DFT results

crystal	symmetry	theory	remark	result
zinc-blende mercury(II) oxide	-	rev-vdW-DF2	doubtful	volume of the unit cell 145.8 Å³; number of atoms in the cell 8
Ag4SiGeS6	Cm	MACE-MPA-0 (machine-learned potential)	-	unit cell volume (24 atoms) 536.2 Å³; volume per atom 22.34 Å³
rhombohedral SrPbCl$_{4}$	R-3m	LDA	-	cell volume (hexagonal axes) 480.0 Å³; number of formula units Z 3
monoclinic Sn$_{3}$Bi$_{6}$SbAs$_{2}$	C2/m	r2SCAN	-	unit cell volume (24 atoms) 719.5 Å³
ScInS3	I41/amd	r2SCAN	-	unit-cell volume (80 atoms) 1874 Å³
GdPd6Bi	P4/mmm	r2SCAN	-	volume of the unit cell 138.4 Å³; number of atoms in the cell 8; volume per atom 17.30 Å³
rhombohedral ZrTiGe$_{2}$	R-3m	PET-OMAD-S (machine-learned potential)	-	unit-cell volume (hexagonal axes) 218.3 Å³; number of formula units Z 3
Sr2AgIn3	Cm	r2SCAN	-	conventional cell volume (Z = 2) 344.2 Å³; volume per atom 28.68 Å³
orthorhombic RbGaBr$_{4}$	Pnma	HSEsol	-	conventional cell volume 864.2 Å³; number of atoms in the cell 24; volume per atom 36.01 Å³
orthorhombic PtCo$_{5}$Al$_{6}$	Cmmm	PET-OMat-S (machine-learned potential)	-	unit cell volume 292.0 Å³; number of formula units Z 2
W3Ga	Pm-3n	r2SCAN	-	unit cell volume (8 atoms) 122.5 Å³; volume per atom 15.31 Å³
1T-VTe2	P-3m1	r2SCAN+D3(BJ)	-	unit cell volume 76.86 Å³; number of atoms in the cell 3; volume per atom 25.62 Å³
cubic PdCuGa$_{2}$	Fm-3m	r2SCAN	-	volume of the conventional unit cell 224.1 Å³; number of formula units Z 4
monoclinic Ge$_{3}$TiO$_{8}$	P2/m	r2SCAN	-	conventional cell volume (12 atoms) 115.6 Å³; volume per atom 9.632 Å³
PrTcAl	Imma	r2SCAN	-	cell volume (12 atoms) 240.8 Å³; volume per atom 20.07 Å³
monoclinic KNaAg$_{2}$Se$_{2}$	Cm	PBE	-	cell volume V 662.5 Å³; number of atoms in the cell 24; volume per atom 27.61 Å³
B2 ScRh	-	PBE	-	volume of the unit cell 33.66 Å³; number of formula units Z 1
CdAs2O6	P-31m	PBEsol	-	cell volume 100.8 Å³; number of atoms in the cell 9; volume per atom 11.20 Å³
ZnGa2SiSb4	I-42m	HSE06+D3	-	unit-cell volume (Z = 2) 431.4 Å³
triclinic LiAlGe$_{6}$	P-1	r2SCAN+rVV10	-	cell volume 335.7 Å³; number of formula units Z 2
monoclinic Mg$_{2}$SiMoO$_{7}$	Cm	MACE-MPA-0 (machine-learned potential)	-	unit cell volume (Z = 2) 273.7 Å³; volume per atom 12.44 Å³
tetragonal MoPt	P4/mmm	r2SCAN	-	cell volume V 30.38 Å³; number of atoms in the cell 2
tetragonal AgO$_{2}$	P4$_{2}$/mnm	PW91	-	volume of the conventional unit cell 95.49 Å³; number of atoms in the cell 6
Nb6NiCu	Pm-3	r2SCAN	-	unit-cell volume 131.5 Å³; number of atoms in the cell 8; volume per atom 16.44 Å³
tetragonal RuRhNiAl$_{3}$	P4mm	LDA	-	conventional cell volume (6 atoms) 74.85 Å³
monoclinic In$_{2}$S$_{2}$Se	C2	PET-OMat-S (machine-learned potential)	-	volume of the unit cell 483.5 Å³; number of atoms in the cell 20
TiTaCu2	Pmmm	PET-OMAD-S (machine-learned potential)	-	unit cell volume (4 atoms) 56.25 Å³; volume per atom 14.06 Å³
hexagonal V$_{6}$ON$_{5}$	P-62m	PBEsol	-	cell volume 100.4 Å³; number of formula units Z 1
MnAgF3	R3	r2SCAN	-	unit cell volume (hexagonal axes) 1637 Å³; number of formula units Z 24; volume per atom 13.64 Å³
8H-silicon carbide	-	r2SCANh	-	unit cell volume 164.5 Å³; number of formula units Z 8
monoclinic BaCr(PO$_{4}$)$_{2}$	C2/m	r2SCAN+U	-	unit cell volume 317.5 Å³; number of atoms in the cell 24
DyB2O4Cl	P-1	r2SCAN+rVV10	-	volume of the conventional unit cell (16 atoms) 195.8 Å³; volume per atom 12.24 Å³